DFT results

With r2SCAN, we obtain for orthorhombic VIr (-1% uniaxial strain along [100]) (remark: without LO-TO splitting) an ω_max(Γ) of 357 cm-1.
Calculations on Ga₂GeCl₈ (space group C2/m, No. 12) with r²SCAN+rVV10 shifted to the HSE06 gap yield a n(0) of 1.85, an ε∞ of 3.44, a refractive index at a wavelength of 589 nm of 1.90, a Δn (long-wavelength limit) of 0.093, an optical birefringence at 589 nm of 0.103 and a νd of 25.
With HSE06, we obtain for CdZn3SeTeS2 (space group Pmm2) an elastic Debye temperature θD of 262.4 K.
With r2SCAN, we obtain for ScNiIrSn (space group F4̄3m, No. 216) a ħω_p of 2.21 eV, a root mean square (RMS) electron velocity on the Fermi surface of 2.39 ×10⁵ m/s and an interconnect figure of merit ρλ of 30.8 ×10⁻¹⁶ Ω m².
Calculations on WFe₂Ni (space group P4/mmm, No. 123) (at 2.5 GPa) with r2SCAN yield a lowest q = 0 optical phonon frequency ν_opt (minus sign if imaginary) of 161.1 cm-1.
With r²SCAN+rVV10, we obtain for InN(101̄0) covered by WC(101̄0) (remark: this method failed a lab check: work of separation) a work of separation (WoS) of 2.35 J/m².
Calculations on PbFCl-type CaHCl (space group P4/nmm) with HSE06 yield a calculated bandgap of 4.94 eV.
With r²SCAN with HSE06 band edges, we obtain for a Mg interstitial (Mgᵢ) in geikielite (magnesium titanium trioxide) (remark: further charges may be stable) a number of unpaired spins in charge state +2 of 0.00 and a number of unpaired spins in charge state 0 of 2.